DFT results

At the r²SCAN level, monoclinic Ir₂CoVTaMgSb₃ (Cc, No. 9) shows a total spin moment of 0.00 μB/formula unit.
According to r²SCAN, monoclinic Al₁₄Ca₁₁O₃₂ (C2, No. 5) has a total spin moment of 0.00 μB per formula unit.
According to r²SCAN, Bi2Re3O12 (P-3m1) (remark: the magnetic order is undecided) has a total magnetic moment of 3.00 μB/formula unit.
At the r²SCAN level, orthorhombic Cu₄SrSi (Cmmm, No. 65) shows a net moment per formula unit of 0.00 μB.
At the GGA-PBEsol level, orthorhombic PbCoGdSi₂ (Fmm2, No. 42) (remark: another spin order may be lower) shows a total spin moment of 6.85 μB/formula unit.
According to DFT-LDA, Ti2MnFe (P4/mmm) has a total spin moment per formula unit of 0.28 μB.
According to AM05, hexagonal InNi₃ (P6₃/mmc, No. 194) (remark: other calculations of this phase find no net moment) has a magnetic moment of 0.51 μB per formula unit.
At the r²SCAN level, orthorhombic Ga₂Ge (Amm2, No. 38) shows a total spin moment per formula unit of 0.00 μB.
At the DFT-LDA level, orthorhombic CoSi (Pnma, No. 62) shows a magnetic moment of 0.00 μB per formula unit.
At the PBE+U level, Gd2CuO4 (P21/c) shows a total spin moment of 0.01 μB per formula unit.
According to HSE, rhombohedral IrRuSr₈O₁₂ (R-3, No. 148) (remark: another spin order may be lower) has a net magnetic moment of 3.00 μB per formula unit.
At the r2SCAN+rVV10 level, tetragonal Al₂Co₅Ti₃ (P4/mmm, No. 123) (remark: another spin order may be lower) shows a magnetic moment of 3.24 μB/formula unit.
At the r²SCAN level, orthorhombic Nb₃TiC₄ (Cmmm, No. 65) shows a magnetic moment of 0.00 μB/formula unit.
According to vdW-DF-C09, monoclinic Fe₂CrS₄ (Cm, No. 8) (remark: doubtful: the cells may be in different spin or electronic states, so their differences needn't come from the stated change; another spin order may be lower) has a total spin moment of 7.70 μB/formula unit.
According to r²SCAN, orthorhombic RuPtCu₂O₅ (Cmmm, No. 65) (remark: the magnetic order is undecided) has a magnetic moment of 0.02 μB per formula unit.
According to r²SCAN, ScHf2N (P63/mmc) has a total magnetic moment per formula unit of 0.00 μB.